Calculated properties

* BaPd2Al (P6_3/mmc): r2SCAN closest Pd–Al contact distance 2.59 angstrom, closest Ba–Pd contact distance 3.37 angstrom
* RbLuF4 (Cmcm): r2SCAN energy spacing of the two uppermost valence bands 0.00 eV
* WSSe/MoTeS vdW heterojunction: r²SCAN+rVV10 with HSE06 band edges conduction band offset ΔE_c (positive if lower in MoTeS) 1.36 eV
* Ta0.52Ba0.19Ti0.17Ge0.12O2.07 glass: r²SCAN+rVV10 (remark: a learned potential made the glass; this method failed its lab check; its conductivities tend to be low) harmonic (Allen-Feldman) thermal conductivity at 100 K 0.324 W/m-K, harmonic (Allen-Feldman) thermal conductivity at 150 K 0.429 W/m-K, harmonic (Allen-Feldman) thermal conductivity at 200 K 0.505 W/m-K, harmonic (Allen-Feldman) thermal conductivity at 250 K 0.561 W/m-K, harmonic (Allen-Feldman) thermal conductivity at 400 K 0.656 W/m-K, harmonic (Allen-Feldman) thermal conductivity at 500 K 0.688 W/m-K
* A15 Nb3Si (Pm-3n), bromine interstitial defect: r2SCAN (remark: with the framework broken) interstitial bromine binding energy -4.12 eV
* HfPdGe (P-62m): r2SCAN density of states at the Fermi level with spin-orbit coupling 0.25 per eV per atom
* ordered Mg0.75Hg0.25O (Cmmm), chlorine atom occupying an oxygen lattice site, site 4i at 0 0.24 0, in equilibrium with the phases into which the crystal would decompose: r²SCAN with HSE06 band edges formation energy in the +1 charge state with the Fermi level at the valence band maximum 1.70 eV, formation energy in the 0 charge state with the Fermi level at the valence band maximum 3.84 eV
* La2Ni9Sb (Cmmm): r2SCAN orbital-resolved DOS at E_F for La 5d (eV⁻¹ per La atom) 0.27, orbital-resolved DOS at E_F for La 4f (eV⁻¹ per La atom) 0.037, orbital-resolved DOS at E_F for Ni 3d (eV⁻¹ per Ni atom) 0.69, orbital-resolved DOS at E_F for Sb 5s (eV⁻¹ per Sb atom) 0.037, orbital-resolved DOS at E_F for Sb 5p (eV⁻¹ per Sb atom) 0.19